At the DFT (r2SCAN) level, BaLa2Zn3 in P4/mmm shows a density of states within about 0.4 eV of the Fermi level of 0.848 states/eV per atom.
At the r2SCAN+U level, Ba8 Fe7 Ga1 O28 Si4 in P1 shows a calculated band gap of 2.99 eV.
According to r2SCAN+rVV10 shifted to the HSE06 gap, NaLiPaTe3 (sodium lithium protactinium telluride) in Cmcm has a refractive index at 589 nm (along a) of 2.77, a refractive index at 589 nm (along b) of 2.55 and a refractive index at 589 nm (along c) of 2.67.
At the DFT (r2SCAN) level, Ag3O (silver oxide) in P-31m shows a compliances at 0 K (S11 + S12) of 11.1 1/TPa, a compliances at 0 K (S13) of -6.98 1/TPa and a compliances at 0 K (S33) of 15.0 1/TPa.
At the r2SCAN+rVV10 level, SnGe6As in P-3m1 shows a bulk modulus of 58 GPa.
At the hybrid DFT (HSE06) level, a (001)-oriented double perovskite Mn2CrSbO6 surface (terminated by half a plane of Mn2O2, with 2 O beneath, from the bulk band edges) shows a surface electron affinity of 2.60 eV.
At the derived from r2SCAN and from the RPA on formation and cohesion (on r2SCAN's orbitals) level, Pd4Al3Ge (palladium aluminum germanide) in R3 shows a disagreement between the RPA's formation energy and the functional's of 0.03 eV per atom.
According to DFT (r2SCAN), PmNiSi2 (promethium nickel silicide) in Cmcm has a formation energy of -0.87 eV per atom.
According to DFT-LDA, PdGa2 in Fm-3m has a density of 8.20 g/cm³, an energy above competing phases of 46 meV/atom and a states at Fermi level of 0.36 per eV per atom.
At the hybrid DFT (HSE06) level, AgFe2Cl6 (silver iron chloride) in C2 shows a calculated band gap of 1.66 eV.
According to DFT (r2SCAN), a (20-1)-oriented Cu10 Hg3 S20 Sn5 Zn2 surface in C2 (S-terminated, with Zn beneath, from the bulk band edges) has a surface electron affinity of 5.47 eV.
At the DFT (r2SCAN) level, V3Cu intermetallic in Cmmm shows an electron phonon coupling lambda of 0.63, a three lowest branches share of lambda of 35 %, a superconducting temperature of 4.3 K, a superconducting temperature anisotropic of 4.7 K, a superconducting temperature by McMillan's formula of 4.7 K and a superconducting temperature by Allen and Dynes formula of 4.8 K.
According to DFT (r2SCAN), Hf2TiZn3 in P4/mmm has a colour CIELAB (L*) of 79, a colour CIELAB (a*) of 1, a colour CIELAB (b*) of 2 and a colour CIELAB (C*) of 2.
According to hybrid DFT (HSE06), Rb2AgYCl6 (rubidium silver yttrium chloride) in P21/c has a calculated least direct gap of 5.62 eV and a calculated band gap with spin-orbit coupling of 5.25 eV.
At the DFT (PBEsol) level, Au3Ag2In intermetallic in P-6m2 ([11-20], [0001] shear strain component = +2.25%) shows a lowest optical phonon at the zone centre (negative if imaginary) of 30.98 cm⁻¹.
According to r2SCAN+rVV10, Au1 F1 Te2 in Cm has a volume of 24.4 Å³ per atom.
According to hybrid DFT (HSE06), a pair made of a Si antisite on the N site and a N vacancy (Si(N)–V(N)) in β-Si3N4 in P63/m has a transition level above valence band (0/-2) of 3.63 eV, a transition level below conduction band (0/-2) of 2.15 eV, a transition level above valence band (-2/-3) of 5.44 eV and a transition level below conduction band (-2/-3) of 0.34 eV.
At the DFT (r2SCAN) level, Mg3Ru2IrSn3 intermetallic in P-62m shows a reflectance (450 nm) of 35 %, a reflectance (550 nm) of 45 %, a reflectance (633 nm) of 50 % and a reflectance (650 nm) of 51 %.
At the DFT (r2SCAN) level, Co8N (cobalt nitride) in Fm-3m shows a density of states within about 0.2 eV of the Fermi level of 0.765 states/eV per atom, a spin polarisation near the Fermi level of -68.08 % and a largest spin moment on one atom of 2.087 μB.
At the HSE06+BSE level, Cs2TlCl3 in Immm shows a binding energy of the lowest direct exciton of 1.277 eV, an energy of the lowest bright exciton of 3.826 eV and a refractive index at 589 nm with excitons of 1.928.
At the DFT (r2SCAN) level, Pd6GaSn2 intermetallic in P-62m shows an interband ε2 (0.5 eV) of 32, an interband ε2 (0.75 eV) of 14, an interband ε2 (1 eV) of 10, an interband ε2 (1.25 eV) of 7.3, an interband ε2 (1.5 eV) of 11 and an interband ε2 (2 eV) of 23.
At the r2SCAN+rVV10+SOC level, VSn2S6 (vanadium tin sulfide) in R-3 (remark: doubtful: it includes the strain energy of another functional's geometry) shows a formation energy of -0.67 eV per atom.
At the hybrid DFT (HSE06) level, sulvanite-type Cu3VTe4 shows a calculated band gap of 1.10 eV.
At the r2SCAN + SOC level, electrons in the conduction band of perovskite KMgF3 in Pm-3m shows a Seebeck coefficient at 300 K (doping 1e+18 per cm³) of -409 μV/K, a Seebeck coefficient at 300 K (doping 1e+19 per cm³) of -218 μV/K and a Seebeck coefficient at 300 K (doping 1e+20 per cm³) of -71 μV/K.